First-principles data

| crystal | space group | theory | result |
|---|---|---|---|
| trigonal Ga3InN6Sc2 | P3m1, no. 156 | PBE | unit cell volume (12 atoms) 130.8 Å³; volume per atom 10.90 Å³ |
| orthorhombic AlIn2NP2 | Imm2, no. 44 | PBEsol | unit cell volume (Z = 2) 234.6 Å³ |
| orthorhombic Cl6NS2Sb | Immm, no. 71 | PBEsol+D3 | unit cell volume 488.9 Å³; number of atoms in the cell 20 |
| LiLa2FeO6 | R-3 | HSE06+D3 | unit cell volume (hexagonal axes) 323.1 Å³; number of formula units Z 3 |
| trigonal SeTeV | P-3m1, no. 164 | PBE+D3(BJ) | unit cell volume 130.4 Å³; number of atoms in the cell 6 |
| monoclinic MoS6Se2V3 | C2/m, no. 12 | PET-MAD-S 1.6 (machine-learned potential) | unit cell volume 430.7 Å³; number of atoms in the cell 24 |
| tetragonal ordered CaHf0.5Zr0.5O3 | P4/mmm, no. 123 | LDA | unit cell volume (10 atoms) 131.7 Å³ |
| trigonal LaYO3 (lanthanum yttrium oxide) | P3m1, no. 156 | PBEsol | unit cell volume 73.12 Å³; number of formula units Z 1; volume per atom 14.62 Å³ |
| Li2Zn2AsP | P-4m2 | PBEsol | unit cell volume 96.64 Å³; number of formula units Z 1 |
| orthorhombic Ge3Sc | Cmcm, no. 63 | r2SCAN+rVV10 | unit cell volume (Z = 4) 292.3 Å³; volume per atom 18.27 Å³ |
| hexagonal NiSe2Zr6 | P-62m, no. 189 | r2SCAN | unit cell volume (Z = 1) 175.0 Å³ |
| triclinic CoO8V3 | P1, no. 1 | r2SCAN+U | unit cell volume 138.2 Å³; number of formula units Z 1 |
| orthorhombic HfO8TiZr2 | Cmmm, no. 65 | PET-OMAD-S (machine-learned potential) | unit cell volume 288.2 Å³; number of formula units Z 2 |
| tetragonal InNi2Zr2 | P42/mnm, no. 136 | r2SCAN | unit cell volume (Z = 4) 342.2 Å³ |
| hexagonal Br3Gd3O6W | P63/m, no. 176 | PBE+U | unit cell volume 432.6 Å³; number of formula units Z 2 |
| wadsleyite (magnesium orthosilicate) | - | r2SCAN+D3(BJ) | unit cell volume (56 atoms) 531.8 Å³ |
| Cl6Cs2NaSb double perovskite | - | r2SCAN | unit cell volume 1245 Å³; number of formula units Z 4 |
| Mn4Rh4Bi3Sb | P-43m | SevenNet-l3i5 (machine-learned potential) | unit cell volume 239.8 Å³; number of formula units Z 1 |
| CoSc2VN4 | P21/c | r2SCAN | unit cell volume (32 atoms) 313.0 Å³ |
| monoclinic Se4TeZr | C2/m, no. 12 | HSE06+D3 | unit cell volume 325.3 Å³; number of atoms in the cell 12 |
| WNbS3Se | P3m1 | PBE+D3(BJ) | unit cell volume 111.7 Å³; number of atoms in the cell 6 |
| monoclinic Al2Ba3Sb4 | C2/c, no. 15 | HSE06 | unit cell volume (Z = 4) 1306 Å³ |
| orthorhombic Mn13Na10P12 | Pmm2, no. 25 | r2SCAN | unit cell volume 658.7 Å³; number of formula units Z 1 |
| hexagonal Co9Fe | P-6m2, no. 187 | MEAM (force field) | unit cell volume 111.2 Å³; number of formula units Z 1 |